* HoPt7Sb2 in I4/mmm: r2SCAN unit cell volume 368.6 Å³, number of formula units Z 2
* WC-type vanadium nitride: PBEsol unit cell volume 16.77 Å³, number of formula units Z 1
* KLi8CuCo5Si5O20 in Pc: r²SCAN+U unit cell volume (Z = 2) 882.4 Å³
* Sc4ZrAg5 in P4/mmm: PBEsol volume of the conventional unit cell 193.5 Å³, number of formula units Z 1
* Pt5Zn3 in Pbam: PBEsol unit cell volume (Z = 2) 228.6 Å³
* Mg3ZnS2Se2 in P3m1: vdW-DF unit cell volume 201.9 Å³, number of formula units Z 1
* In3P2N in I-4m2: PBEsol cell volume 260.0 Å³, number of atoms in the cell 12
* CNSI in P21: r²SCAN+D4 cell volume 208.2 Å³, number of formula units Z 2, volume per atom 26.02 Å³
* AlNbC2 in P-6m2: PBE unit cell volume (4 atoms) 49.73 Å³
* La2Au4AgSn in R-3m: PBE conventional cell volume (hexagonal axes) 564.2 Å³, number of formula units Z 3
* K2AgP in Cmcm: r²SCAN+rVV10 volume of the unit cell (16 atoms) 438.7 Å³
* B3P2Sb in P3m1: PET-OMat-S (machine-learned potential) volume of the conventional unit cell (6 atoms) 83.42 Å³, volume per atom 13.90 Å³